formula & symmetry & theory & result \\
\hline
LaTa$_{2}$O$_{5}$N & P4/mmm, no. 123 & r²SCAN & volume of the unit cell 125.3 Å³; number of atoms in the cell 9 \\
Ge$_{2}$As$_{2}$Te$_{5}$ & P$\bar{3}$m1, no. 164 & DFT-LDA & unit-cell volume (Z = 1) 238.0 Å³; volume per atom 26.45 Å³ \\
θ-aluminium oxide & - & GGA-PBE & unit cell volume (20 atoms) 192.7 Å³ \\
Ba$_{4}$MgTe$_{5}$ & R$\bar{3}$m, no. 166 & r2SCAN+D3(BJ) & unit cell volume (hexagonal axes, Z = 3) 1181 Å³; volume per atom 39.36 Å³ \\